DFT results

Task: estimate the DFT (r2SCAN) result for Nb₂FeC (#166).
Answer: unit cell volume (hexagonal axes, 12 atoms) 168.5 Å³

Task: estimate the r²SCAN+SOC result for TiTa₄ (#166).
Answer: unit cell volume (hexagonal axes) 267.1 Å³, number of formula units Z 3 and volume per atom 17.80 Å³

Q: What does DFT (PBEsol) give for Ni₂Cu₃Au₃ (#10)?
A: The cell volume is 107.6 Å³, the number of formula units Z is 1 and the volume per atom is 13.45 Å³.

Q: What does DFT (r2SCAN) give for ZrNbCu (#129)?
A: The unit cell volume is 105.0 Å³ and the number of formula units Z is 2.

Task: estimate the MS0 result for Y₃CuZn₂Al₃ (#189).
Answer: unit cell volume 177.4 Å³ and number of formula units Z 1

Q: What does hybrid DFT (HSE06) give for BaSrPbV₂O₈ (#160)?
A: The conventional cell volume (hexagonal axes) is 591.9 Å³ and the number of formula units Z is 3.

Task: estimate the vdW-DF2 result for La₃Si₂ (#127).
Answer: volume of the unit cell (Z = 2) 301.8 Å³

Q: What does AM05 give for ordered Si₀.₅Ge₀.₅ (#194)?
A: The conventional cell volume is 69.66 Å³, the number of atoms in the cell is 4 and the volume per atom is 17.42 Å³.

Q: What does DFT (r2SCAN) give for IrRh₂Co₂Ni₃ (#69)?
A: The unit cell volume is 391.4 Å³ and the number of formula units Z is 4.

Task: estimate the DFT (r2SCAN) result for HfTi2Cu3Ga3 (Amm2).
Answer: volume of the conventional unit cell 267.9 Å³ and number of atoms in the cell 18

Q: What does rev-vdW-DF2 give for Ta₂ReS₂Se₄ (#156)?
A: The unit-cell volume (Z = 1) is 192.1 Å³.

Task: estimate the DFT (PBEsol) result for Mn4Ni3Al (Immm) (remark: doubtful).
Answer: cell volume 177.4 Å³ and number of atoms in the cell 16